r2SCAN run on Y2Te3 (R-3m), elements: metals (remark: another defect is cheaper) finished: lowest energy change on exchanging the positions of two dissimilar atoms = 5.33 eV
PBEsol run on AlMgAg2Sc4 (R-3m) finished: average volume per atom = 20 Å³/atom